Simulation summary

According to r2SCAN-L, rock salt scandium antimonide has a unit-cell volume of 202.7 Å³ and a number of formula units Z of 4.

According to DFT-HSE06, Fe3NiTa2 in R-3m, rhombohedral (remark: doubtful) has a unit-cell volume (hexagonal axes, Z = 3) of 253.2 Å³.

According to DFT-r2SCAN, Ir5Ru4 in I4/mmm, tetragonal has a unit-cell volume of 250.0 Å³, a number of formula units Z of 2 and a volume per atom of 13.89 Å³.

At the DFT-r2SCAN level, As8FeNi3 in P2/m, monoclinic shows a unit-cell volume (Z = 1) of 193.6 Å³ and a volume per atom of 16.13 Å³.

According to DFT-HSE06, CuHg2S4Sb in I-42m, tetragonal has a unit-cell volume (16 atoms) of 397.9 Å³ and a volume per atom of 24.87 Å³.

At the DFT-r2SCAN level, cadmium germanium nitride in I-42d, tetragonal shows a unit-cell volume of 209.8 Å³ and a number of formula units Z of 4.

According to r2SCAN+rVV10, Ag3BH4K2 in P3m1, trigonal has a unit-cell volume of 183.2 Å³, a number of atoms in the cell of 10 and a volume per atom of 18.32 Å³.

At the HSEsol+SOC level, BaCaN12 in Pm shows a unit-cell volume of 199.1 Å³ and a number of formula units Z of 1.

According to DFT-PBE, B4 magnesium oxide has a unit-cell volume of 48.56 Å³ and a number of atoms in the cell of 4.

At the r2SCAN+rVV10 level, Cu3Ga2Sb3 in P1, triclinic shows a unit-cell volume of 354.9 Å³ and a number of formula units Z of 2.

According to DFT-PBEsol, I2Mg4NSb in I-4m2, tetragonal has a unit-cell volume (Z = 2) of 373.3 Å³.

At the r2SCAN+rVV10 level, Ba3InP3 in Pnma, orthorhombic shows a unit-cell volume of 873.6 Å³ and a number of atoms in the cell of 28.

According to r2SCAN+U, Cr8F48LaTi7 in R-3, rhombohedral has a unit-cell volume (hexagonal axes) of 2465 Å³ and a number of formula units Z of 3.

At the DFT-r2SCAN level, Mg6PdSn2 in P-62m, hexagonal shows a unit-cell volume of 191.9 Å³ and a number of formula units Z of 1.

According to rigid-ion Morse (force field), CaSnO3 in P4/mbm has a unit-cell volume of 125.5 Å³, a number of atoms in the cell of 10 and a volume per atom of 12.55 Å³.

At the DFT-r2SCAN level, Mg2PN3 in Cmc21 shows a unit-cell volume of 260.9 Å³, a number of formula units Z of 4 and a volume per atom of 10.87 Å³.